Computed values

Crystal, Symmetry, Functional, Remark, Total spin moment per formula unit [μB]
FePd3, R-3m, r2SCAN, -, 4.1
SrLa2MnO6, "P2_1/m, monoclinic", HSE06, -, 0.00
Li2V7Si4S16, "P1, triclinic", r2SCAN+rVV10, the magnetic order is undecided, 3.00
HfVFe4, F-43m, r2SCAN, -, 6.39